First-principles data

| formula | space group | theory | result |
|---|---|---|---|
| barium strontium oxide (BaSr₃O₄) | Cmmm, No. 65 | r²SCAN | electronic permittivity 3.63; ionic permittivity 20.2; refractive index 1.91; birefringence 0.001; reflectance below the gap 0.097; electronic polarisability 16.2 Å³ per formula unit |
| zirconium aluminum antimonide (Zr₂AlSb₃) | P-4m2, No. 115 | r²SCAN | wavelength (dip in reflectance) 650 nm; reflectance (dip in reflectance) 42 % |
| Sc-Au-Al compound Sc₂Au₈Al | Immm, No. 71 | r²SCAN | states at the Fermi level 0.28 per eV per atom |
| Sc₅BTe₄ | I4/m, No. 87 | r²SCAN | states at the Fermi level 0.34 per eV per atom |